Li<sub>2</sub>AgBiCl<sub>6</sub> [R3, No. 146]
functional: r2SCAN
E_above_hull: 2 meV atom⁻¹
energy of cohesion: 3.02 eV atom⁻¹
mass per unit volume: 3.89 g/cm³
formation energy per atom including spin-orbit coupling: -1.370 eV atom⁻¹

Al<sub>3</sub>Sc (111) on a TaN-terminated TaN (11−21) (ε-TaN structure) substrate
functional: r2SCAN+rVV10
remark: this method failed its lab check
work of interfacial separation per unit area: 2.36 J/m²
adhesion work (no more than twice the surface energy of the metal): 2.36 J/m²
equilibrium wetting angle θ<sub>eq</sub>: 55 degrees

ordered In<sub>0.75</sub>Ga<sub>0.25</sub>Sb [P-4m2, No. 115]
functional: r2SCAN
lowest Γ-point phonon frequency excluding acoustic modes (imaginary reported as negative): 38.32 cm⁻¹
direction-averaged lattice contribution to the thermal conductivity at 300 K: 11.97 W/mK
in-plane (⊥ c) lattice thermal conductivity at 300 K: 12.54 W/mK
c-axis component of the lattice thermal conductivity tensor at 300 K: 10.82 W/mK
average κ<sub>L</sub> at 300 K (isotopically pure): 12.05 W/mK

Sr4GeTeI2 [P2/m], P substituting for Ge, 1 in 4
functional: HSE06
substitution energy: -1.30 eV

Na3TbBi2Se6 [C2/m]
functional: r2SCAN+rVV10 shifted to the HSE06 gap
RI (λ = 589 nm, ⊥ ab plane): 2.99
a-axis refractive index at 589 nm: 3.35
n (E ∥ b, λ = 589 nm): 3.36

CsNa<sub>2</sub>Tl<sub>3</sub>Cl<sub>6</sub> [C2/m, No. 12]
functional: r2SCAN+rVV10 shifted to the HSE06 gap
RI (long-wavelength limit): 1.85
ε<sub>∞</sub>: 3.43
refractive index at a wavelength of 589 nm: 1.90
long-wavelength Δn: 0.023
birefringence Δn at 589 nm: 0.025
ν<sub>d</sub>: 25

LaNi2Zn [Pmmn]
functional: r2SCAN
absorption cross section per unit volume of a small sphere in water from 400 to 700 nm: 17 μm²/μm³
absorption cross section per unit volume of a small sphere in water from 700 to 1350 nm: 4.4 μm²/μm³

LuScO<sub>3</sub> [P6<sub>3</sub>/mmc, No. 194]
functional: r2SCAN shifted to the HSE06 gap
RI (long-wavelength limit): 1.94
ε<sub>∞</sub>: 3.76
refractive index at a wavelength of 589 nm: 1.97
long-wavelength Δn: 0.013
birefringence Δn at 589 nm: 0.012
ν<sub>d</sub>: 45

SiC<sub>2</sub>N<sub>4</sub> [Pn-3m, No. 224], under biaxial strain of +1.2% in the (111) plane
functional: SevenNet-0 (machine-learned potential)
cell volume per atom: 20.3 Å³ per atom

VN on AlAs(001)
functional: r2SCAN with HSE06 band edges
remark: this method failed a lab check: a barrier's change between two contacts on one III–V crystal; this method failed a lab check: a barrier's change between two nitrides or other such compounds on Si or Ge
Φ<sub>Bn</sub>: 1.14 eV
Φ<sub>Bp</sub>: 0.85 eV

Cu<sub>2</sub>HgIn<sub>2</sub>S<sub>5</sub> [Cm, No. 8], n-type conduction
functional: HSE06 + spin-orbit coupling
900 K Seebeck coefficient when doped to 1e+18 carriers per cubic centimeter: -361 μV/K
900 K Seebeck coefficient when doped to 1e+19 carriers per cubic centimeter: -200 μV/K
900 K Seebeck coefficient when doped to 1e+20 carriers per cubic centimeter: -74 μV/K

ScInCrF<sub>6</sub> [C2, No. 5], (100)-oriented surface, 5.8 Å slab
functional: PBEsol
largest on-site spin moment: 3.146 μB